AgNiF3 (Cmcm)
functional: r²SCAN+U
energy above hull: 7 meV/atom
density: 6.15 g/cm³

C14H13BrF4N2O (P-1)
functional: r²SCAN+rVV10
energy above hull: 331 meV/atom
cohesive energy: 4.79 eV/atom
density: 1.82 g/cm³

monoclinic Ca<sub>3</sub>C<sub>3</sub>S (Cm)
functional: r²SCAN
energy above hull: 119 meV/atom
cohesive energy: 5.36 eV/atom
density: 2.40 g/cm³

trigonal YGdCs<sub>2</sub>S<sub>4</sub> (P-3m1)
functional: r²SCAN+rVV10
energy above hull: 0.0 meV/atom
cohesive energy: 4.97 eV/atom
density: 4.60 g/cm³

LiHfF5 (C2/c)
functional: r²SCAN
energy above hull: 61 meV/atom
cohesive energy: 5.54 eV/atom
density: 4.49 g/cm³
formation energy with spin-orbit coupling: -3.778 eV/atom

rhombohedral TaKI<sub>3</sub>Cl<sub>3</sub> (R3m)
functional: r²SCAN+rVV10
energy above hull: 68 meV/atom
cohesive energy: 3.47 eV/atom
density: 3.77 g/cm³
formation energy with spin-orbit coupling: -1.269 eV/atom

rhombohedral TmTl<sub>2</sub>RbCl<sub>6</sub> (R-3)
functional: r²SCAN+rVV10
remark: 4f levels left out
energy above hull: 24 meV/atom
density: 4.51 g/cm³
formation energy with spin-orbit coupling: -2.008 eV/atom

KCmTe4 (P4/nbm)
functional: r²SCAN+rVV10
energy above hull: 0.0 meV/atom
cohesive energy: 3.58 eV/atom
density: 6.46 g/cm³
net moment: 0.00 μB per formula unit
formation energy with spin-orbit coupling: -1.045 eV/atom

monoclinic Fe<sub>2</sub>OF<sub>2</sub> (C2/c)
functional: r²SCAN+U
energy above hull: 43 meV/atom
density: 4.69 g/cm³

triclinic C<sub>12</sub>H<sub>20</sub>CuN<sub>12</sub>Na<sub>2</sub>O<sub>18</sub> (P-1)
functional: r²SCAN+rVV10
energy above hull: 18 meV/atom
cohesive energy: 4.78 eV/atom
density: 2.06 g/cm³

monoclinic PuBr<sub>2</sub>Cl<sub>4</sub> (C2/m)
functional: r²SCAN+rVV10
energy above hull: 74 meV/atom
cohesive energy: 3.16 eV/atom
density: 4.23 g/cm³
formation energy with spin-orbit coupling: -1.451 eV/atom

triclinic AgRbBr<sub>6</sub> (P-1)
functional: r²SCAN+rVV10
energy above hull: 91 meV/atom
cohesive energy: 2.17 eV/atom
density: 4.01 g/cm³

monoclinic Ga<sub>3</sub>In<sub>9</sub>Bi<sub>4</sub>S<sub>24</sub> (Pm)
functional: r²SCAN+rVV10
energy above hull: 2 meV/atom
cohesive energy: 3.63 eV/atom
density: 5.02 g/cm³
formation energy with spin-orbit coupling: -0.678 eV/atom

PrPm2N3 (P-3m1)
functional: r²SCAN
remark: 4f levels left out
energy above hull: 3 meV/atom
density: 7.71 g/cm³

Ca2MgWN4 (Pmn21)
functional: r²SCAN
energy above hull: 35 meV/atom
cohesive energy: 5.30 eV/atom
density: 4.64 g/cm³
formation energy with spin-orbit coupling: -1.169 eV/atom

triclinic C<sub>8</sub>H<sub>14</sub>N<sub>6</sub>S<sub>2</sub>Zn (P-1)
functional: r²SCAN+rVV10
energy above hull: 213 meV/atom
cohesive energy: 4.31 eV/atom
density: 1.74 g/cm³

monoclinic InCa<sub>5</sub> (C2/m)
functional: r²SCAN
energy above hull: 68 meV/atom
cohesive energy: 2.33 eV/atom
density: 2.29 g/cm³

monoclinic SrPH (P2<sub>1</sub>/m)
functional: r²SCAN
energy above hull: 0.0 meV/atom
cohesive energy: 3.41 eV/atom
density: 3.16 g/cm³

orthorhombic AlNaCs<sub>2</sub>Sb<sub>2</sub> (Ibam)
functional: r²SCAN+rVV10
energy above hull: 0.0 meV/atom
cohesive energy: 2.65 eV/atom
density: 4.25 g/cm³
formation energy with spin-orbit coupling: -0.646 eV/atom

trigonal VNpTlCl<sub>6</sub> (P-31c)
functional: r²SCAN+U
energy above hull: 58 meV/atom
density: 4.13 g/cm³

triclinic C<sub>17</sub>H<sub>14</sub>AuClN<sub>2</sub> (P-1)
functional: r²SCAN+rVV10
energy above hull: 262 meV/atom
cohesive energy: 5.06 eV/atom
density: 2.19 g/cm³
formation energy with spin-orbit coupling: 0.036 eV/atom

CsNaOsO4 (I-4)
functional: r²SCAN
energy above hull: 87 meV/atom
cohesive energy: 4.49 eV/atom
density: 4.17 g/cm³
formation energy with spin-orbit coupling: -1.461 eV/atom

orthorhombic Ag<sub>5</sub>PSe<sub>4</sub>Cl<sub>2</sub> (Amm2)
functional: r²SCAN
energy above hull: 0.0 meV/atom
cohesive energy: 2.88 eV/atom
density: 5.61 g/cm³

Ca3LaRh (C2/m)
functional: r²SCAN
energy above hull: 21 meV/atom
cohesive energy: 3.43 eV/atom
density: 3.41 g/cm³